Computed values

Crystal  Symmetry  Method  Remark  Result
SnIn2PbO6  R-3, #148  PBEsol  -  cell volume V (hexagonal axes, 30 atoms) 472.6 Å³
W3VB8  P6/mmm, #191  r²SCAN  -  cell volume V (12 atoms) 102.1 Å³
SnCdHg4Sr2  R-3m, #166  PBEsol  -  unit cell volume (hexagonal axes, Z = 3) 612.5 Å³
Al3GaAs2PSb  Cm, #8  LDA  -  cell volume 370.0 Å³; number of atoms in the cell 16
Y3C  Immm, #71  PBEsol  doubtful: it relaxed to a cell whose proportions differ from the given one's by over 8%  unit-cell volume 197.2 Å³; number of formula units Z 2
Pd3Cu2  I4/mmm  EAM (force field)  -  unit cell volume (10 atoms) 137.3 Å³
CsCmTe2  R-3m, #166  r2SCAN+rVV10  -  unit cell volume (hexagonal axes) 482.9 Å³; number of atoms in the cell 12; volume per atom 40.24 Å³
Al4CuAs3Te2  I-4m2, #119  r²SCAN  -  unit cell volume 492.0 Å³; number of atoms in the cell 20; volume per atom 24.60 Å³
PtMn3N  P-4m2, #115  PBEsol  -  unit cell volume (5 atoms) 56.55 Å³
NdLaLiSbO6  P-1, #2  r²SCAN  -  unit cell volume (Z = 2) 254.6 Å³
Mn2BeSi2O7  P-421m, #113  r²SCAN  -  cell volume (24 atoms) 251.5 Å³; volume per atom 10.48 Å³
chalcopyrite ZnSiP2  I-42d, #122  r²SCAN  -  unit cell volume 302.2 Å³; number of formula units Z 4